Calculated properties

| formula | symmetry | theory | reflectivity for light of wavelength 450 nm [%] | reflectivity for light of wavelength 550 nm [%] | reflectivity for light of wavelength 633 nm [%] | reflectivity for light of wavelength 650 nm [%] |
|---|---|---|---|---|---|---|
| LaAu₃Si₂ | C2/m | DFT (r2SCAN) | 48 | 53 | 53 | 53 |